{"formula": "Zr4Rh3Ir", "sg": "#139", "xc": "r2SCAN", "PDOS(EF) of zirconium 4d orbitals per eV per atom of Zr": 0.81, "PDOS(EF) of rhodium 4d orbitals per eV per atom of Rh": 0.66, "PDOS(EF) of iridium 5d orbitals per eV per atom of Ir": 0.52}
{"formula": "Y8CuAg2", "sg": "#8", "xc": "r2SCAN", "PDOS(EF) of yttrium 4d orbitals per eV per atom of Y": 0.88, "PDOS(EF) of copper 3d orbitals per eV per atom of Cu": 0.066, "PDOS(EF) of silver 4d orbitals per eV per atom of Ag": 0.059}
{"formula": "Ta4CrRu3", "sg": "#123", "xc": "r2SCAN", "PDOS(EF) of tantalum 5d orbitals per eV per atom of Ta": 0.71, "PDOS(EF) of chromium 3d orbitals per eV per atom of Cr": 0.29, "PDOS(EF) of ruthenium 4d orbitals per eV per atom of Ru": 0.75}
{"formula": "La2NiGe2", "sg": "C2/m", "xc": "r2SCAN", "PDOS(EF) of lanthanum 5d orbitals per eV per atom of La": 0.52, "PDOS(EF) of lanthanum 4f orbitals per eV per atom of La": 0.044, "PDOS(EF) of nickel 3d orbitals per eV per atom of Ni": 0.30, "PDOS(EF) of germanium 4s orbitals per eV per atom of Ge": 0.009, "PDOS(EF) of germanium 4p orbitals per eV per atom of Ge": 0.13}
{"formula": "Ho4IrIn", "sg": "#216", "xc": "r2SCAN", "PDOS(EF) of holmium 5d orbitals per eV per atom of Ho": 0.64, "PDOS(EF) of iridium 5d orbitals per eV per atom of Ir": 0.18, "PDOS(EF) of indium 5s orbitals per eV per atom of In": 0.008, "PDOS(EF) of indium 5p orbitals per eV per atom of In": 0.31}
{"formula": "Zr4Zn2In5", "sg": "P2/m", "xc": "r2SCAN", "PDOS(EF) of zirconium 4d orbitals per eV per atom of Zr": 0.54, "PDOS(EF) of zinc 3d orbitals per eV per atom of Zn": 0.011, "PDOS(EF) of indium 5s orbitals per eV per atom of In": 0.007, "PDOS(EF) of indium 5p orbitals per eV per atom of In": 0.13}
{"formula": "TbRhIn", "sg": "P-62m", "xc": "r2SCAN", "PDOS(EF) of terbium 5d orbitals per eV per atom of Tb": 0.64, "PDOS(EF) of rhodium 4d orbitals per eV per atom of Rh": 0.43, "PDOS(EF) of indium 5s orbitals per eV per atom of In": 0.038, "PDOS(EF) of indium 5p orbitals per eV per atom of In": 0.55}
{"formula": "Mo4FeB3", "sg": "#140", "xc": "r2SCAN", "PDOS(EF) of molybdenum 4d orbitals per eV per atom of Mo": 0.67, "PDOS(EF) of iron 3d orbitals per eV per atom of Fe": 0.59, "PDOS(EF) of boron 2p orbitals per eV per atom of B": 0.11}
{"formula": "Ca2Zn6In", "sg": "#164", "xc": "r2SCAN", "PDOS(EF) of calcium 3d orbitals per eV per atom of Ca": 0.42, "PDOS(EF) of zinc 3d orbitals per eV per atom of Zn": 0.006, "PDOS(EF) of indium 5s orbitals per eV per atom of In": 0.037, "PDOS(EF) of indium 5p orbitals per eV per atom of In": 0.43}
{"formula": "YSc2Cu2", "sg": "#63", "xc": "r2SCAN", "PDOS(EF) of yttrium 4d orbitals per eV per atom of Y": 0.93, "PDOS(EF) of scandium 3d orbitals per eV per atom of Sc": 1.13, "PDOS(EF) of copper 3d orbitals per eV per atom of Cu": 0.12}
{"formula": "Hf4Ru12C3", "sg": "P4/mmm", "xc": "r2SCAN", "PDOS(EF) of hafnium 5d orbitals per eV per atom of Hf": 0.29, "PDOS(EF) of ruthenium 4d orbitals per eV per atom of Ru": 0.63, "PDOS(EF) of carbon 2p orbitals per eV per atom of C": 0.039}
{"formula": "As4Te3", "sg": "#166", "xc": "r2SCAN+rVV10", "PDOS(EF) of arsenic 4s orbitals per eV per atom of As": 0.005, "PDOS(EF) of arsenic 4p orbitals per eV per atom of As": 0.053, "PDOS(EF) of tellurium 5s orbitals per eV per atom of Te": 0.006, "PDOS(EF) of tellurium 5p orbitals per eV per atom of Te": 0.030}